DFT results

* Cu$_{3}$La$_{5}$ (P4/mmm): r²SCAN hydrostatic bulk modulus 40.3 GPa
* Mg$_{2}$ScY (Fm-3m): r²SCAN hydrostatic bulk modulus 47.2 GPa
* LaAgOS (P4bm): r²SCAN hydrostatic bulk modulus 73.4 GPa
* FO$_{4}$PZr (C2/c): r²SCAN hydrostatic bulk modulus 34.2 GPa